Computed values

MnFeRuGe (F-43m) was studied in r2SCAN, where its minimum Fe–Ge interatomic distance equals 2.55 Å, its minimum Mn–Fe interatomic distance equals 2.55 Å and its minimum Mn–Ru interatomic distance equals 2.55 Å.

monoclinic Bi1 Te6 Tl3 Tm2 (C2/m, No. 12) was studied in r2SCAN+rVV10, where its enthalpy of formation equals -0.92 eV atom⁻¹.

Within r2SCAN, La2MnScS6 (P21/c) is found to have an average electron effective mass of 0.87 m_0.

Within DD-RSH-CAM, Ga on Si's site in FeSi-type RuSi (P213) is found to have a (0/-) CTL above the VBM of 0.01 eV and a (0/-) CTL below the CBM of 0.49 eV.

Within r2SCAN+U, cubic Ni1 O3 Sr1 (Pm-3m, No. 221) is found to have a bulk elastic modulus of 139 GPa.

Within r2SCAN with HSE06 band edges, Al_Zn in cubic O4 Rh2 Zn1 (Fd-3m, No. 227) (defect formation energy minimized over growth conditions) (remark: further charges may be stable) is found to have an E_f(q = 0, E_F = E_VBM) of 2.41 eV.

Within r2SCAN, ScRu2 (P63/mmc) is found to have an axial thermal expansivity (1/a)(da/dT) at room temperature of 14.3 ×10⁻⁶ K⁻¹, an axial thermal expansivity (1/b)(db/dT) at room temperature of 14.3 ×10⁻⁶ K⁻¹ and a linear thermal expansion coefficient along the c axis at room temperature of -4.9 ×10⁻⁶ K⁻¹.

Within HSE06, interstitial Hf in Hf3ZrO8 (P1) (remark: further charges may be stable) is found to have a (4+/3+) CTL above the VBM of 4.10 eV, a (4+/3+) CTL below the CBM of 1.68 eV, a (3+/0) CTL above the VBM of 4.33 eV and a (3+/0) CTL below the CBM of 1.45 eV.

tetragonal Ca1 P1 Ru1 (P4/nmm, No. 129) was studied in r2SCAN, where its DOS at the Fermi level equals 0.68 per eV per atom.

2H-WTe2 (P6_3/mmc, No. 194) (at a pressure of 3 GPa) was studied in LDA, where its average volume per atom equals 22.6 Å^3/atom.

Within r2SCAN+rVV10, rhombohedral Ga4 Hg1 Sb4 Te1 (R3m, No. 160) (300 K) is found to have a third-order anharmonic force in classically sampled thermal configurations as a percent of the harmonic force of 18, a four-phonon percentage of the total scattering rate of heat-carrying phonons of 25 and a Wigner coherence term as a percentage of total κ_L of 3.

cubic B12 Tb1 (Fm-3m, No. 225) was studied in r2SCAN, where its average volume per atom equals 8.1 Å^3/atom.